DFT results

monoclinic KSmP$_2$S$_6$ (#4); r2SCAN; elastic constant (C44) 17.2 GPa; elastic constant (C55) 10.0 GPa; elastic constant (C66) 17.7 GPa; elastic constant (C15) 0.3 GPa; elastic constant (C25) 1.6 GPa; elastic constant (C35) 7.0 GPa
Pnma IrGe (001)/P6$_3$mc ZnO (11$\bar{2}$0) interface; r²SCAN+rVV10; shortest distance across 1.85 Å; interface dipole -0.13 eV
Pd4GaBi (Pmna); r2SCAN; plasma frequency 4.36 eV; rms Fermi velocity 5.71 ×10⁵ m/s; resistivity times mean free path 15.7 ×10⁻¹⁶ Ω m²; lowest plasma frequency 4.16 eV; highest plasma frequency 4.73 eV; resistivity times mean free path along best axis 13.4 ×10⁻¹⁶ Ω m²
tetragonal LaSc$_4$Al$_5$ (#123); r2SCAN; formation energy -0.44 eV/atom
tetragonal zirconium orthogermanate (#141); MACE-MPA-0 (machine-learned potential); bulk modulus 188 GPa [measured: ZrGeO4 (I41/a): bulk modulus 238 GPa]
tetragonal Al$_3$P$_2$As (#115), under 2 GPa pressure; PBEsol (remark: without LO-TO splitting); highest zone-center phonon 472 cm-1
tetragonal Rh$_2$ZnIn (#123), (110)-plane biaxial strain: +2%; r2SCAN; lowest optical phonon at the zone centre (negative if imaginary) 112.2 cm⁻¹
rhombohedral InAlAs$_2$ (#160), (01$\bar{1}$8) face, As termination above InAlAs, from the bulk band edges; HSE06; surface ionization energy 5.34 eV